| Formula | Theory | Remark | Result | measured |
|---|---|---|---|---|
| α-quartz GeO2 | r2SCAN+rVV10 | - | calculated minimum direct band gap 4.10 eV | band gap = 6.6 eV (hexagonal, quartz type) |
| GaSb, doped with 10^19.3 cm⁻³ Zn, grown at 525 °C with anion share 0.5 | HSE (33% exact exchange) defect energies in mass action | in holes, at the solubility limit | log10 of the doping limit in cm⁻³ 20.37 | - |